With r2SCAN and r2SCAN+rVV10, we obtain for Sc2CF2 (space group P-3m1) a maximum polar-mode LO frequency ωLO of 704 cm^-1.
With r2SCAN and r2SCAN+rVV10, we obtain for ordered Mg0.4Cd0.6Te0.2S0.8 (space group I-4m2) a maximum polar-mode LO frequency ωLO of 377 cm^-1.
Calculations on ScAl2F9 (space group P-3m1) with r²SCAN yield a maximum polar-mode LO frequency ωLO of 769 cm^-1.
Calculations on Bi2FeO(SeO3)2Cl3 (space group P21/m) with r2SCAN+U+rVV10 and HSE06 yield a maximum polar-mode LO frequency ωLO of 847 cm^-1.
With r2SCAN and HSE06, we obtain for Gd2ReO5 (space group P4/n) a maximum polar-mode LO frequency ωLO of 777 cm^-1.
With r2SCAN and r2SCAN+rVV10, we obtain for AuSO4 (space group Pbca) a maximum polar-mode LO frequency ωLO of 1330 cm^-1.
Calculations on MgTa2N4 (space group Cmcm) with r²SCAN yield a maximum polar-mode LO frequency ωLO of 874 cm^-1.
Calculations on Sm3CuSiS7 (space group P63) with r²SCAN yield a maximum polar-mode LO frequency ωLO of 570 cm^-1.
Calculations on YAl3O6 (space group C2/c) with r²SCAN yield a maximum polar-mode LO frequency ωLO of 930 cm^-1.
With r²SCAN, we obtain for CsTlO2 (space group R-3m) a maximum polar-mode LO frequency ωLO of 407 cm^-1.
Calculations on Lu2O2(O2) (space group C2/m) with r²SCAN yield a maximum polar-mode LO frequency ωLO of 583 cm^-1.
Calculations on normal spinel Mg2SnO4 (space group Fd-3m) with r²SCAN yield a maximum polar-mode LO frequency ωLO of 741 cm^-1.
Calculations on C4H8Br2CdN8 (space group P21/c) with r2SCAN and r2SCAN+rVV10 yield a maximum polar-mode LO frequency ωLO of 3616 cm^-1.
Calculations on BaMoOF4 (space group Pbcm) with r2SCAN+U and HSE06 yield a maximum polar-mode LO frequency ωLO of 701 cm^-1.
With r²SCAN, we obtain for YRhF6 (space group R-3) a maximum polar-mode LO frequency ωLO of 631 cm^-1.
Calculations on Ba2FeTaO6 (space group Fm-3m) with r2SCAN+U and HSE06 yield a maximum polar-mode LO frequency ωLO of 685 cm^-1.
With r2SCAN and r2SCAN+rVV10, we obtain for Sr3GeSe4 (space group Pmm2) a maximum polar-mode LO frequency ωLO of 209 cm^-1.
Calculations on BaMn2O4(O2)2 (space group Fddd) with r2SCAN and HSE06 yield a maximum polar-mode LO frequency ωLO of 1150 cm^-1.
Calculations on ZnBeS2 (space group Cm) with r²SCAN yield a maximum polar-mode LO frequency ωLO of 607 cm^-1.
With r2SCAN+U and HSE06, we obtain for MnFe2F6 (space group P42/mnm) a maximum polar-mode LO frequency ωLO of 526 cm^-1.
With r2SCAN and r2SCAN+rVV10, we obtain for Rb2Hg2PdCl8 (space group C2/m) a maximum polar-mode LO frequency ωLO of 345 cm^-1.
Calculations on Zn2SnSe4 (space group I-4) with r2SCAN and r2SCAN+rVV10 yield a maximum polar-mode LO frequency ωLO of 260 cm^-1.
Calculations on Ca7NbSi2N9 (space group P21/m) with r²SCAN yield a maximum polar-mode LO frequency ωLO of 909 cm^-1.
With r2SCAN+U and HSE06, we obtain for MgNiCoF6 (space group P-31c) a maximum polar-mode LO frequency ωLO of 574 cm^-1.